## orthorhombic BaPdS2(110) deposited on zinc-blende AlSb(110)
r2SCAN+rVV10 with HSE06 band edges results
valence offset (film less substrate): -1.17 eV
conduction offset (film less substrate): -1.52 eV

## loellingite FeAs2(010) deposited on monoclinic La2Si2O7(001)
r2SCAN+rVV10 with HSE06 band edges results
valence offset (film less substrate): 3.32 eV
conduction offset (film less substrate): -2.30 eV

## tetragonal AgIn5Se8(001) deposited on tetragonal AlInP2(100) [zincblende (110)]
r2SCAN+rVV10 with HSE06 band edges results
valence offset (film less substrate): -0.02 eV
conduction offset (film less substrate): -1.03 eV

## zircon-type CaCrO4(101) deposited on monoclinic SrBi2O4(100)
r2SCAN+rVV10 with HSE06 band edges results
valence offset (film less substrate): -1.53 eV
conduction offset (film less substrate): -1.50 eV

## trigonal GeO2(10-11) deposited on orthorhombic InI(010)
r2SCAN+rVV10 with HSE06 band edges results
valence offset (film less substrate): -3.94 eV
conduction offset (film less substrate): 0.08 eV

## SnSe(100) [Pnma] deposited on rhombohedral BaTiF6(11-20)
r2SCAN+rVV10 with HSE06 band edges results
valence offset (film less substrate): 5.77 eV
conduction offset (film less substrate): 0.115 eV

## monoclinic XeF3(010) deposited on tetragonal HgCdTe2(100) [zincblende (110)]
r2SCAN+rVV10 with HSE06 band edges results
valence offset (film less substrate): -1.65 eV
conduction offset (film less substrate): 2.15 eV

## monoclinic In2Ge2O7(010) deposited on trigonal Mg4Ta2O9(0001)
r2SCAN+rVV10 with HSE06 band edges results
valence offset (film less substrate): -0.15 eV
conduction offset (film less substrate): -2.16 eV

## tetragonal HfO2(100) deposited on rhombohedral InSe(0001), lattice match 2
r2SCAN+rVV10 with HSE06 band edges results
valence offset (film less substrate): -1.16 eV
conduction offset (film less substrate): 4.02 eV

## paraelectric BaAl2O4(0001) deposited on trigonal TiS2(0001)
r2SCAN+rVV10 with HSE06 band edges results
valence offset (film less substrate): -0.758 eV
conduction offset (film less substrate): 4.26 eV

## tetragonal ZnGeAs2(101) deposited on tetragonal CuAlSe2(101), lattice match 2
r2SCAN+rVV10 with HSE06 band edges results
remark: this method missed its lab check
valence offset (film less substrate): 0.62 eV
conduction offset (film less substrate): -0.66 eV

## orthorhombic CaBr2(110) deposited on rhombohedral Al2O3(11-23)
r2SCAN+rVV10 with HSE06 band edges results
valence offset (film less substrate): 0.898 eV
conduction offset (film less substrate): -1.41 eV

## cubic KZnF3(100) deposited on cubic Cs2TeBr6(100)
r2SCAN+rVV10 with HSE06 band edges results
valence offset (film less substrate): -2.99 eV
conduction offset (film less substrate): 0.95 eV

## Cmc21 Si2N2O(010) on P41212 SiO2(101)
r2SCAN+rVV10 with HSE06 band edges results
valence offset (film less substrate): 1.66 eV
conduction offset (film less substrate): 0.76 eV

## rhombohedral RbErS2(0001) deposited on cubic SrF2(111)
r2SCAN+rVV10 with HSE06 band edges results
remark: 4f levels left out
valence offset (film less substrate): 6.77 eV
conduction offset (film less substrate): 0.858 eV

## zinc-blende BeTe(110) deposited on tetragonal Ga2AsP(100) [zincblende (110)]
r2SCAN+rVV10 results
remark: not checked against measurements
valence offset (film less substrate): 0.05 eV
conduction offset (film less substrate): 0.69 eV

## tetragonal InGaSb2(112) [zincblende (110)] deposited on zinc-blende AlSb(110)
HSE06 results
remark: not checked against measurements
valence offset (film less substrate): 0.55 eV
conduction offset (film less substrate): -0.89 eV

## tetragonal Bi2O2Te(103) deposited on trigonal BaMg2P2(0001)
r2SCAN+rVV10 with HSE06 band edges results
valence offset (film less substrate): 0.21 eV

## tetragonal Bi2O2Te(112) deposited on orthorhombic GeS(100)
r2SCAN+rVV10 with HSE06 band edges results
valence offset (film less substrate): 0.349 eV
conduction offset (film less substrate): -1.14 eV

## tetragonal ZrO2(100) deposited on pyrochlore Ca2Ta2O7(110), lattice match 2
r2SCAN+rVV10 with HSE06 band edges results
valence offset (film less substrate): -1.08 eV
conduction offset (film less substrate): 0.905 eV

## P63mc AlN(10-10) on Pnma YAlO3(110)
r2SCAN+rVV10 with HSE06 band edges results
valence offset (film less substrate): 1.24 eV
conduction offset (film less substrate): -0.474 eV

## cubic TiCoSb(110) deposited on monoclinic ScTaO4(110)
r2SCAN+rVV10 with HSE06 band edges results
valence offset (film less substrate): 3.46 eV
conduction offset (film less substrate): -0.930 eV

## Fd-3m ZnRh2O4(111) on P63/mmc MoSe2(0001)
r2SCAN+rVV10 with HSE06 band edges results
valence offset (film less substrate): -0.60 eV
conduction offset (film less substrate): 0.93 eV

## orthorhombic GeF2(100) deposited on orthorhombic NdRhO3(100)
r2SCAN+rVV10 with HSE06 band edges results
remark: 4f levels left out
valence offset (film less substrate): -0.723 eV
conduction offset (film less substrate): 2.16 eV

## rhombohedral RbNdS2(0001) deposited on rhombohedral MoS2(0001)
r2SCAN+rVV10 with HSE06 band edges results
remark: 4f levels left out
valence offset (film less substrate): 0.83 eV
conduction offset (film less substrate): 2.50 eV

## tetragonal Ba2CaWO6(001) deposited on tetragonal HfO2(001)
r2SCAN+rVV10 with HSE06 band edges results
valence offset (film less substrate): 0.977 eV
conduction offset (film less substrate): -1.08 eV

## columbite MgNb2O6(110) deposited on orthorhombic SrSi6N8(010)
r2SCAN+rVV10 with HSE06 band edges results
valence offset (film less substrate): -1.86 eV
conduction offset (film less substrate): -1.12 eV

## cubic CsPbF3(110) deposited on tetragonal Ca4Sb2O(001), lattice match 2
r2SCAN+rVV10 with HSE06 band edges results
valence offset (film less substrate): -1.86 eV
conduction offset (film less substrate): -0.468 eV

## cubic SrS(100) deposited on rock-salt MgO(100), lattice match 2
r2SCAN+rVV10 with HSE06 band edges results
valence offset (film less substrate): 1.28 eV
conduction offset (film less substrate): -2.00 eV

## trigonal Hf2N2S(0001) deposited on rhombohedral MgAl2Se4(0001)
r2SCAN+rVV10 with HSE06 band edges results
valence offset (film less substrate): -0.64 eV
conduction offset (film less substrate): -0.85 eV

## trigonal CaMg2N2(10-11) deposited on orthorhombic Ba2ZnBi2(010)
r2SCAN+rVV10 with HSE06 band edges results
valence offset (film less substrate): -1.75 eV
conduction offset (film less substrate): 1.53 eV

## monoclinic SrNb2O6(010) deposited on SiC(110) [F-43m]
r2SCAN+rVV10 with HSE06 band edges results
valence offset (film less substrate): -2.32 eV
conduction offset (film less substrate): -0.03 eV